Simulation summary

DFT-r2SCAN run on KHC4O4Cl2 (P1) (remark: without LO-TO splitting) finished: highest zone-center phonon = 2087 cm⁻¹
DFT-r2SCAN run on Cd5STe4 (R3m), +0.8% uniaxial strain along [1-100] (remark: without LO-TO splitting) finished: highest zone-center phonon = 267 cm⁻¹
r²SCAN+rVV10 run on Rb2CdCl2F2 (I4/mmm) (remark: without LO-TO splitting) finished: highest zone-center phonon = 336 cm⁻¹
DFT-r2SCAN run on BaAgGa3 (I-4m2), on the lattice of BaMgGa3 (remark: without LO-TO splitting) finished: highest zone-center phonon = 159 cm⁻¹
DFT-PBEsol run on InGa3P4 (P3m1), -2.4% biaxial strain in the (10-10) plane (remark: without LO-TO splitting) finished: highest zone-center phonon = 396 cm⁻¹
SOGGA run on PtNiGeSi (Pmm2), at 7.5 GPa (remark: without LO-TO splitting) finished: highest zone-center phonon = 415 cm⁻¹
rVV10 run on C9H3I2NO2S (C2/c) (remark: without LO-TO splitting) finished: highest zone-center phonon = 3183 cm⁻¹
HSEsol run on Rb2CdSnS4 (I-42m) (remark: without LO-TO splitting) finished: highest zone-center phonon = 364 cm⁻¹
DFT-PBEsol run on TaTiN2 (P321) (remark: without LO-TO splitting) finished: highest zone-center phonon = 738 cm⁻¹
DFT-r2SCAN run on ZnMnGa4S8 (P-4) (remark: without LO-TO splitting) finished: highest zone-center phonon = 381 cm⁻¹
PBEsol+U run on SrRhRuO6 (P312) (remark: without LO-TO splitting) finished: highest zone-center phonon = 636 cm⁻¹
PET-OMat-S (machine-learned potential) run on Cd5Sn3Se8 (R-3m), under biaxial strain of -1.5% in the (0001) plane (remark: without LO-TO splitting) finished: highest zone-center phonon = 142 cm⁻¹
DFT-r2SCAN run on SrZnF4 (Cmc21) (remark: without LO-TO splitting) finished: highest zone-center phonon = 482 cm⁻¹
DFT-r2SCAN run on SrAl2C2 (P-3m1) (remark: without LO-TO splitting) finished: highest zone-center phonon = 579 cm⁻¹
DFT-PBEsol run on CaAu5Zn (I-4m2) (remark: without LO-TO splitting) finished: highest zone-center phonon = 195 cm⁻¹
DFT-PBEsol run on Ti2Nb3N5 (I4/mmm) (remark: without LO-TO splitting) finished: highest zone-center phonon = 603 cm⁻¹
DFT-HSE06 run on Ge3Si5 (R3m) (remark: without LO-TO splitting) finished: highest zone-center phonon = 503 cm⁻¹
DFT-HSE06 run on V2O (P-3m1) (remark: without LO-TO splitting) finished: highest zone-center phonon = 504 cm⁻¹
DFT-PBEsol run on Lu2HfO5 (C2/c) (remark: without LO-TO splitting) finished: highest zone-center phonon = 709 cm⁻¹
rVV10 run on C18H10Cl2O2Se2 (P21/c) (remark: without LO-TO splitting) finished: highest zone-center phonon = 3119 cm⁻¹
DFT-HSE06 run on Co2N (Pnnm), +1.8% shear strain between [010] and [100] (remark: without LO-TO splitting) finished: highest zone-center phonon = 659 cm⁻¹
rVV10 run on Lu2CCl2 (R-3m), at 4.5 GPa (remark: without LO-TO splitting) finished: highest zone-center phonon = 551 cm⁻¹
DFT-HSE06 run on Au5PbGe (P4/mmm) (remark: without LO-TO splitting) finished: highest zone-center phonon = 162 cm⁻¹
DFT-r2SCAN run on Bi(CO3)F (P-62m) (remark: has imaginary modes; without LO-TO splitting) finished: highest zone-center phonon = 1441 cm⁻¹